DFT results

molybdenite (MoS₂) in No. 194, V_Mo⁰, 24-site supercell by DFT (LDA) (remark: doubtful: the moment doesn't fit the electron count, so bands are partly filled on this k-mesh) -> calculated gap between filled and empty levels 0.000 eV
rhombohedral GeSb₂SeTe₃ in No. 160, V_Te⁰ (next to 6 Sb), biaxial ε_∥ = -1.5%, (0001) plane in the ordered lattice's basis, cell size 28 atoms by rVV10 -> calculated gap between filled and empty levels 0.030 eV
tetragonal B₂NAs in No. 115, S_As, doped with 10% sulfur by revPBE -> calculated gap between filled and empty levels 0.000 eV
orthorhombic ordered HgSe₀.₄Te₀.₆ in No. 44, Al_Hg (site 3 of 3), doped with 10% aluminum by DFT-PBE -> calculated gap between filled and empty levels 0.000 eV
monoclinic ordered WS₁.₅Se₀.₅ in No. 12, Bi_W (next to 4 S and 2 Se), substitution level 1/8 by DFT (LDA) -> calculated gap between filled and empty levels 0.000 eV
YPtBi in F-43m, neutral Pt vacancy, 24-atom cell by DFT (LDA) -> calculated gap between filled and empty levels 0.000 eV
monoclinic ordered Sn₀.₂Si₀.₃Ge₀.₅ in No. 5, Geᵢ⁰, 30-site supercell by DFT-HSE06 (remark: doubtful: the step to a band edge, which was taken from another method's bands, may not hold here) -> calculated gap between filled and empty levels 0.000 eV